[r2SCAN+SOC] tetragonal Li₃SbSe₄ (I4̄2m): volume of the unit cell (Z = 2) = 405.5 Å³, volume per atom = 25.35 Å³
[r2SCAN+D4] CuAu-ordered Ga2SbAs (P-4m2): unit-cell volume = 101.6 Å³, number of atoms in the cell = 4, volume per atom = 25.40 Å³
[r2SCAN] rhombohedral Ni₉Pt₇ (R3̄m): conventional cell volume (hexagonal axes) = 627.4 Å³, number of atoms in the cell = 48
[r2SCAN] KInS2 (R-3m): unit cell volume (hexagonal axes) = 288.1 Å³, number of formula units Z = 3, volume per atom = 24.01 Å³
[PET-OMat-S (machine-learned potential)] GeZn2PSb (P4mm): unit cell volume = 112.3 Å³, number of atoms in the cell = 5
[PET-OMat-S (machine-learned potential)] Cs2Ag2ThS4 (C2/m): conventional cell volume = 516.5 Å³, number of formula units Z = 2, volume per atom = 28.69 Å³
[r2SCAN+rVV10] orthorhombic CdGaSbS (Pmn2₁): unit cell volume (Z = 2) = 213.1 Å³
[r2SCAN+rVV10] triclinic C₁₆H₁₂BrFO₂S (P1̄): unit cell volume (66 atoms) = 706.2 Å³, volume per atom = 10.70 Å³
[r2SCAN] rhombohedral MnAl₂SnO₆ (R3): cell volume (hexagonal axes, Z = 3) = 298.5 Å³
[PBEsol] monoclinic Sn₂Ge₃ (C2/m): conventional cell volume = 546.6 Å³, number of formula units Z = 4, volume per atom = 27.33 Å³
[HSE06] monoclinic Zn₅CdTe₅Se (Cm): volume of the conventional unit cell (24 atoms) = 696.4 Å³
[r2SCAN] Ni3Al7 (Im-3m): unit cell volume = 573.6 Å³, number of formula units Z = 4